Calculated properties

LiAcSnSe$_{3}$ (P2$_{1}$/m) | r2SCAN+rVV10 | electrons per atom (filled shells, Se 4p) 4.7 | band centre from the valence band top (filled shells, Se 4p) -2.32 eV
Ta$_{2}$O$_{5}$(111)/CuPd(110) interface | r2SCAN+rVV10 | spacing 1.79 Å